DFT results

Compound	Space group	System	Theory	Result
NiCr₂Se₄	C2/m	-	r²SCAN shifted to the HSE06 gap	n (λ = 589 nm, E nearly ⊥ bc) 2.80; index of refraction for b-polarized light (589 nm) 3.73; n(589 nm) at 9° from c 3.92
Ga2Al2N3P	Cmm2	-	r²SCAN0	calculated band gap Eg 1.74 eV
SrCo₄Zn₈	I4/mmm	-	r²SCAN+SOC	mL(Co) with spins along the c direction 0.066 μ_B; orbital magnetic moment of cobalt with spins along the a axis 0.070 μ_B
AgNiPd₂O₆	C2/m	T = 300 K	r²SCAN+U	κ_lat (a axis) 9.2 W m-1 K-1; phonon thermal conductivity along b 8.9 W m-1 K-1; lattice thermal conductivity κl in the c direction 2.0 W m-1 K-1
Sc₂Pt₂Zn₁₅	R3̄m	-	r²SCAN	mean Bader charge on scandium atoms 1.59 e; mean Bader charge on platinum atoms -1.09 e; mean Bader charge on zinc atoms -0.07 e
Ag₅Ge	Cmmm	-	r²SCAN	volume 17.3 Å³/atom
Ti₃MoAl₂	P3̄m1	-	r²SCAN	lowest Drude plasma frequency in any crystal direction 1.59 eV; free-carrier plasma frequency along the direction where it is highest 1.63 eV; plasma frequency along the a axis 1.63 eV; ωp,b 1.63 eV; unscreened plasma frequency along c 1.59 eV; rms electron velocity at the Fermi level 2.10 10⁵ m/s
SrYScTe₄	P2/m	conduction electrons	HSE06+SOC	largest ratio of power factor to scattering time at 300 K with a thermopower of at least 100 μV/K in magnitude 6.6 ×10¹⁰ W/(m K² s)
LaAg₂Sb₂	Cmcm	-	Eliashberg theory (on r²SCAN's linear response, with PBEsol's spin-orbit correction)	λep⟨(ħω)²⟩ in r²SCAN, including any correction for spin–orbit coupling 53 meV²; Allen-Dynes logarithmic average frequency ωln (r2SCAN, any SOC correction included) 7.4 meV
IrZnB	P2₁/m	-	r²SCAN	modulus of elasticity in shear 99.3 GPa; Young's modulus E 258 GPa; Poisson ratio (ν) 0.30; mass per unit volume 12.5 g/cm3; bulk modulus 208 GPa; universal elastic anisotropy index 0.31
Zn2Al	P-3m1	-	GGA-PBEsol	phonon contribution to the basal-plane electrical resistivity at 300 K 4.822 μΩ-cm; c-axis ρe-ph at 300 K 7.696 μΩ-cm; EPC constant λ 0.414; electron mean free path at 300 K 15.10 nm
MnSnO4	I-4m2	at 600 K	r²SCAN+U	κ_lat (a axis) 7.1 W m-1 K-1; phonon thermal conductivity along b 7.1 W m-1 K-1; lattice thermal conductivity κl in the c direction 4.8 W m-1 K-1
NaAg7Ta8O24	R3	-	r²SCAN	bulk modulus B0 106 GPa
Ag2TeSe2S	Cmc21	-	r²SCAN+rVV10	me* 1.10 m0
V₆GaSb	Pm3̄	-	r²SCAN	plasma frequency 2.65 eV; RMS Fermi velocity 1.75 ×10⁵ m/s; figure of merit ρ0λ 13.3 ×10⁻¹⁶ Ω m²; spin polarization of the current -13 %
layered perovskite praseodymium titanate	-	-	r²SCAN	bulk modulus B0 155 GPa